Crystal & Space group & Method & Result \\
\hline
Sr2CrWO6 & P2_1/c & r2SCAN+U & unsigned on-site spin magnetic moment (Cr, w/ SOC) 2.31 μ_B; unsigned on-site spin magnetic moment (W, w/ SOC) 0.39 μ_B; total spin magnetic moment with spin-orbit coupling 2.03 μB per formula unit \\
Na3Sr2UO6 & C2/m & r2SCAN+U & unsigned on-site spin magnetic moment (U, w/ SOC) 0.84 μ_B; total spin magnetic moment with spin-orbit coupling 0.95 μB per formula unit \\
NaYPaS4 & Imma & r2SCAN+rVV10 & unsigned on-site spin magnetic moment (Pa, w/ SOC) 0.84 μ_B; total spin magnetic moment with spin-orbit coupling 0.93 μB per formula unit \\
CsOsTaO6 & Imma & r²SCAN & unsigned on-site spin magnetic moment (Os, w/ SOC) 0.79 μ_B; total spin magnetic moment with spin-orbit coupling 1.88 μB per formula unit \\
Gd2PbAt2 & P-3m1 & r2SCAN+rVV10 & unsigned on-site spin magnetic moment (Gd, w/ SOC) 7.08 μ_B \\
Zn2CrTa2O8 & C2/c & r2SCAN+U & unsigned on-site spin magnetic moment (Cr, w/ SOC) 3.08 μ_B \\
LaYBi & Cmcm & r2SCAN+rVV10 & unsigned on-site spin magnetic moment (La, w/ SOC) 0.16 μ_B; unsigned on-site spin magnetic moment (Y, w/ SOC) 0.33 μ_B; total spin magnetic moment with spin-orbit coupling 0.81 μB per formula unit \\
Rb3La2UTe6 & C2/m & r2SCAN+rVV10 & unsigned on-site spin magnetic moment (U, w/ SOC) 2.65 μ_B; total spin magnetic moment with spin-orbit coupling 2.89 μB per formula unit \\